Calculated properties

- inverse spinel Al2NiO4 (P4122, tetragonal), (110)-oriented surface, top layer Al, then 2 O, from the bulk band edges: r2SCAN+U CBM depth below vacuum 1.7 eV